When Cs2CuNbSe4 (space group Fddd) is calculated with r²SCAN+rVV10 shifted to the HSE06 gap, the zero-frequency electronic refractive index is 2.27, the ε∞ is 5.17, the refractive index n (λ = 589 nm) is 2.47, the Δn (long-wavelength limit) is 0.208, the birefringence value (Δn) at λ = 589 nm is 0.286 and the direct-transition absorption onset at α = 1 × 10⁴ cm⁻¹ is 2.91 eV. When HfSi2C3 (space group P3m1) is calculated with MACE-MPA-0 (machine-learned potential), the lowest zone-center optical phonon frequency (negative if imaginary) is -33.09 cm⁻¹. When V11Ir (001) (space group Immm) (18.7 Å thick) is calculated with DFT (r2SCAN), the mean density of states in a window of roughly ±0.2 eV centred on EF is 1.158 states/eV per atom. We ran hybrid DFT (HSE06) on CdFeSnO4 (space group Imma) and found that its computed minimum direct band gap is 0.29 eV. We ran DFT (PBEsol) on Cs2KAt3 (space group P-3m1) (on the lattice of Rb2KAt3) and found that its lowest zone-center optical phonon frequency (negative if imaginary) is 35.87 cm⁻¹, its direction-averaged optical dielectric constant is 3.416, its directionally averaged long-wavelength refractive index is 1.848 and its optical anisotropy Δn (ne − no) is 0.012. We ran r²SCAN+U on the (101) surface of Mg4VO5 (space group C2/m) and found that its valence band maximum below the vacuum level is 2.44 eV. We ran hybrid DFT (HSE06) on holes in LiPrGe (space group P-62m) and found that its maximum PF/τ at 300 K is 17 ×10¹⁰ W/(m K² s), its maximum PF/τ at 600 K is 39 ×10¹⁰ W/(m K² s) and its maximum PF/τ at 900 K is 56 ×10¹⁰ W/(m K² s). We ran r²SCAN+U+rVV10 on KBa2CrCl8 (space group P-1) and found that its me* (17° from [1−11]) is 34 mₑ. We ran r²SCAN+rVV10 on MoO(PO4) (space group P4/n) and found that its phonon mean free path at which the normalized cumulative κL reaches 0.5 (BTE with r2SCAN, T = 300 K) is 42.9 nm and its fractional four-phonon contribution to the inverse lifetime of heat-carrying phonons at 300 K from Boltzmann transport theory at the r2SCAN level is 6.9 %. When MnO2 (space group P63mc) is calculated with r²SCAN+U+rVV10, the magnetisation μ0M is 1.12 T. When the N_S defect in K2Au2SnS4 (space group P-1) (site multiplicity 2, Wyckoff letter i, coordinates 0.28, 0.41, 0.78) is calculated with hybrid DFT (HSE06), the (+1/0) thermodynamic transition level above the valence band edge is 0.15 eV, the (+1/0) thermodynamic transition level below the conduction band edge is 2.52 eV, the (0/-1) thermodynamic transition level above the valence band edge is 1.59 eV and the (0/-1) thermodynamic transition level below the conduction band edge is 1.08 eV. When UNi2Ge2 (space group I4/mmm) is calculated with DFT (r2SCAN), the ε2^inter(3 eV) is 9.6 and the ε2^inter(5 eV) is 11.